1. Cu$_{2}$SiSe$_{3}$ (space group P2$_{1}$/c), (001) biaxial strain, ε = -1.5%: HSE06 calculated smallest direct gap 1.965 eV
2. C$_{3}$I$_{3}$N$_{3}$ (space group R-3c), at 4.5 GPa: HSE06+D3 calculated smallest direct gap 3.114 eV
3. RuAsSe (space group P21): HSE06 calculated smallest direct gap 1.919 eV, hole mass (harmonic mean over directions) 0.873 m_e
4. Li$_{2}$HgSiSe$_{4}$ (100) surface (space group I-42m), 8.6 Å thick layer: r²SCAN calculated smallest direct gap 0.875 eV
5. SrMg2As2O8 (space group R-3): PBEsol+D3(BJ) calculated smallest direct gap 3.136 eV
6. BaScAgSe$_{3}$ (space group P2$_{1}$/m): SCAN0 calculated smallest direct gap 2.515 eV
7. GeSb$_{2}$S$_{4}$ (space group R-3m), (0001) biaxial strain, ε = -3%: r²SCAN+rVV10 calculated smallest direct gap 0.607 eV
8. Fe$_{3}$AlInSi$_{3}$ (space group P-1), (001) biaxial strain, ε = +1%: GW (G0W0 from HSE06) (remark: doubtful) calculated smallest direct gap 1.146 eV
9. MgZrTe$_{2}$ (space group P6$_{3}$/mmc): SOGGA11 calculated smallest direct gap 0.489 eV
10. WSCl4 (space group P-1), at 0.5 GPa: r²SCAN+D3(BJ) calculated smallest direct gap 1.984 eV
11. GeSnS2Se2 (space group Cm): r²SCAN-L calculated smallest direct gap 0.728 eV
12. Al$_{2}$S$_{3}$ (space group C2/m): TM calculated smallest direct gap 2.066 eV; vs experiment: Al2S3 (α, P61): band gap 4.1 eV (300 K)
13. Ag$_{2}$ZnSiO$_{4}$ (space group Pc), uniaxially strained by +0.5% along [001]: HSE12 calculated smallest direct gap 2.817 eV, energy relative to the unstrained cell 0.067 meV/atom, uniaxial stress, positive in tension 0.358 GPa
14. AcScTeO6 (space group P312), -2% uniaxial strain along [0001]: r²SCANh calculated smallest direct gap 4.622 eV, energy relative to the unstrained cell 2.136 meV/atom, uniaxial stress, positive in tension -2.306 GPa
15. NaLiSn$_{4}$Cl$_{10}$ (space group I422), at 4 GPa: PBEsol calculated smallest direct gap 2.517 eV
16. NaIn$_{2}$I$_{3}$ (space group Immm), (010) biaxial strain, ε = -4.5%: LDA calculated smallest direct gap 1.229 eV
17. HgO$_{2}$ (space group Pa-3), at 10 GPa: HSE06 (remark: doubtful) calculated smallest direct gap 1.109 eV
18. Cs$_{2}$NiTeO$_{6}$ (space group P-3m1): DD-RSH-CAM calculated smallest direct gap 5.311 eV
19. NaAl$_{2}$BiO$_{6}$ (space group R3): HISS calculated smallest direct gap 2.879 eV
20. Si$_{3}$GeC$_{6}$ (space group Cm), (100) biaxial strain, ε = -0.75%: LDA calculated smallest direct gap 1.110 eV
21. In$_{2}$O$_{3}$ (space group Pbcn), uniaxially strained by +0.75% along [010]: GW (G0W0 from PBE) calculated smallest direct gap 1.827 eV; vs experiment: unstrained In2O3 (Ia-3): band gap 2.6 eV
22. Ba$_{2}$YLuAu$_{2}$Te$_{6}$ (space group C2/m): r²SCAN calculated smallest direct gap 1.059 eV
23. Ba$_{2}$CN$_{2}$BrI (space group Cm), at 1.5 GPa: r²SCAN calculated smallest direct gap 4.355 eV
24. HgZn5Se4Te2 (space group P31m): HSE06 calculated smallest direct gap 1.465 eV